HSE12s gives the (010) surface of Na6CdGe2 in C2/m (10.4 Å film) (remark: doubtful: it includes the strain energy of another functional's geometry) a γ$_{surf}$ of 0.41 J/m^2.

r²SCAN predicts that MnCoSn in Pmmn has a Mn 3d PDOS at E$_{F}$ (states/eV/Mn atom) of 0.23, a Co 3d PDOS at E$_{F}$ (states/eV/Co atom) of 0.53, a Sn 5s PDOS at E$_{F}$ (states/eV/Sn atom) of 0.044 and a Sn 5p PDOS at E$_{F}$ (states/eV/Sn atom) of 0.20.

HSE06 gives the (001) face of K$_{2}$CdPb in Cmcm (outermost layer K$_{2}$Pb, subsurface Cd, from the bulk band edges) a surface EA of 2.64 eV.

r2SCAN+rVV10 predicts that Hf (0001) [P6$_{3}$/mmc] on top of InGaN$_{2}$ (010) [Pmc2$_{1}$] [wurtzite (10-10)] (remark: this method failed a lab check: work of separation) has an ideal work of separation of 3.93 J/m^2.

r²SCAN gives K$_{2}$CaSi$_{2}$O$_{5}$(CO$_{3}$) in P6$_{3}$22 (remark: without LO-TO splitting) a maximum zone-center phonon frequency (no LO-TO splitting) of 1484 cm-1.

r2SCAN and r2SCAN+rVV10 predicts that SiSe2 in P21/c has an ε$_{∞}$ of 5.28, a lattice contribution to the static dielectric constant of 1.28, a refractive index n of 2.30, a refractive index anisotropy (Δn) of 0.314, a normal-incidence reflectance below the band gap of 0.155 and an electronic part of the polarisability (α$_{el}$) of 11.2 Å³ per formula unit.

HSE06 predicts that BaSn$_{2}$F$_{11}$ in Cmmm has a calculated minimum vertical gap between the valence and conduction bands of 4.41 eV and a calculated band gap with SOC of 4.41 eV.

r²SCAN gives Mg$_{2}$Pd$_{3}$Ag$_{2}$ in R-3m an unscreened free-carrier plasma energy ħω_p of 5.66 eV, a minimum unscreened ħω_p over polarizations of 5.52 eV, a lowest volume plasmon energy E$_{p}$ of 6.80 eV, a plasmonic quality factor −ε$_{1}$/ε$_{2}$ at 633 nm of 0.76, a total solar absorptance of an opaque surface of 31 % and a visible light transmittance of a 10 nm film of 37 %.

r²SCAN gives beta-Li3TaO4 in C2/c an electron effective mass at 26° from the a axis of 1.8 m_0, an effective mass of electrons at an angle of 26° to the normal of the ab plane of 2.4 m_0 and a m$_{e}$* along b of 3.8 m_0.

r2SCAN+rVV10 predicts that YAgNpS$_{4}$ in Imma has a S 3p orbital occupancy per atom of 4.6 and a VBM-referenced center of mass of the occupied S 3p partial DOS of -2.30 eV.

HSE06 gives Co$_{2}$PdPtMn$_{8}$ in C2/m (remark: doubtful: the cell isn't fully relaxed) a calculated energy gap of 0.00 eV.

Boltzmann equation in the hybrid HSE06 predicts that Sr2NiMoO6 in I4/m (temperature: 300) (remark: without scattering by spins) has an average lattice thermal conductivity at 300 K from the Boltzmann transport equation (HSE06) of 2.36 W/(m·K), a LTC in the most thermally resistive direction at 300 K from the phonon Boltzmann equation at the HSE06 level of 2.27 W/(m·K) and a lattice thermal conductivity anisotropy ratio κ$_{max}$/κ$_{min}$ at 300 K (BTE, HSE06) of 1.12.

r²SCAN predicts that Ti$_{2}$Ru$_{3}$Si in Cmmm has a first-neighbor distance r(Ru–Si) of 2.56 Å and a first-neighbor distance r(Ti–Ru) of 2.60 Å.

r2SCAN+rVV10 predicts that Rb2MnSnS4 in I-4 has a hole effective mass in the ab plane of 16 m_0 and a hole eff. mass (c direction) of 8.6 m_0.

r2SCAN+rVV10 shifted to the HSE06 gap predicts that Rb3 S6 U1 Y2 in C2/m has a RI at 589 nm (along b) of 1.96, an index of refraction along a at a wavelength of 589 nm of 1.97 and a n(589 nm, E ⊥ ab) of 2.09.

OFR2 gives Au$_{2}$CdTe$_{2}$ in P2$_{1}$/m a calculated energy gap of 0.00 eV.

r²SCAN predicts that MnP-type PtGe in Pnma has a spectral reflectance R(λ) at 450 nm of 54 %, a spectral reflectance R(λ) at 550 nm of 50 %, a spectral reflectance R(λ) at 633 nm of 48 % and a spectral reflectance R(λ) at 650 nm of 48 %.

r²SCAN predicts that Na$_{4}$Ag$_{2}$BiAs in Amm2 has a calculated minimum vertical gap between the valence and conduction bands of 0.94 eV and a calculated band gap with SOC of 0.70 eV.

r²SCAN predicts that La$_{2}$TiIr$_{4}$Ga$_{3}$ in P-4m2 has a first-neighbor distance r(Ir–Ga) of 2.49 Å, a first-neighbor distance r(Ti–Ir) of 2.57 Å and a first-neighbor distance r(La–Ga) of 3.22 Å.

r2SCAN+rVV10 predicts that Fr2GaCl5 in I4mm has an average electron effective mass of 0.66 m_0.

r²SCAN gives Mg$_{2}$Rh$_{3}$Si in Cmmm a Rh 4d orbital occupancy per atom of 8.7, a barycentre of the filled part of the Rh 4d band referenced to the Fermi energy of -2.61 eV, a Si 3p orbital occupancy per atom of 2.8 and a barycentre of the filled part of the Si 3p band referenced to the Fermi energy of -4.49 eV.

r²SCAN gives strontium incorporated on the iridium sublattice in A15 Mo$_{3}$Ir (1 in 8) a lattice parameter a of 5.019 Å, a mean distance between the dopant and its 12 nearest neighbours of 2.947 Å and a per-atom volume change ΔV/V$_{0}$ of 2.741 %.

r²SCAN gives Li$_{8}$ThO$_{6}$ in R-3 an average partial charge on lithium by Bader partitioning of 0.88 e, an average partial charge on thorium by Bader partitioning of 2.61 e and an average partial charge on oxygen by Bader partitioning of -1.61 e.

r²SCAN predicts that Sc$_{3}$RuCu$_{2}$ in Cmmm has a L* value of 71, a color coordinate a* of -2, a CIELAB b* of 0.00 and a C* value in CIELAB color space of 2.

r²SCAN gives V$_{12}$Ga$_{3}$As in Pmmm a DOS at the Fermi level of 1.24 per eV per atom.

HISS gives the (100) face of Fe$_{3}$Ir$_{8}$ in C2/m (4.1 Å film) a calculated energy gap of 0.00 eV.

r2SCAN+rVV10 gives C15H14O2S in P-1 a main component V$_{zz}$ of the EFG tensor at S of 15.4 ×10²¹ V/m², an electric field gradient asymmetry η at the sulfur nucleus of 0.48, a size of the S NMR quadrupolar coupling C$_{Q}$ of 25.8 MHz and a highest S NQR frequency of 13.4 MHz.

r²SCAN predicts that Hf$_{3}$Pd$_{4}$Ge$_{2}$Si$_{2}$ in Immm has a density of states at the Fermi level with spin-orbit coupling of 0.18 per eV per atom.

r²SCAN predicts that monoclinic copper(II) fluoride has a Cu 3d orbital occupancy per atom of 9.1, a VBM-referenced center of mass of the occupied Cu 3d partial DOS of -1.94 eV, a F 2p orbital occupancy per atom of 5.7 and a VBM-referenced center of mass of the occupied F 2p partial DOS of -4.38 eV.

HSE06 predicts that C4H10Cl2N10Zn in C2/c (at 8 GPa) has a calculated smallest valence-to-conduction band gap at the same k-point of 5.729 eV.

HSE06 gives cobalt incorporated on the silver sublattice in silver nitrate in R3c (remark: further charges may be stable) an ε(+/0) − E$_{v}$ of 3.06 eV and a donor ionization energy (+/0) of 0.52 eV.

r²SCAN gives TaCuGa$_{2}$ in P4/mmm a 11 component of the elastic stiffness tensor in Voigt notation of 260 GPa, a 12 component of the elastic stiffness tensor in Voigt notation of 107 GPa, a 13 component of the elastic stiffness tensor in Voigt notation of 108 GPa, a 33 component of the elastic stiffness tensor in Voigt notation of 274 GPa, a 44 component of the elastic stiffness tensor in Voigt notation of 85.2 GPa and a 66 component of the elastic stiffness tensor in Voigt notation of 102 GPa.